First-principles data

[r2SCAN meta-GGA] MgZr5Rh6 [Immm]: cell volume = 415.0 Å³, number of formula units Z = 2, volume per atom = 17.29 Å³
[r2SCAN+rVV10] Pd₃PtAs₈ [P2₁/c]: cell volume (Z = 2) = 432.0 Å³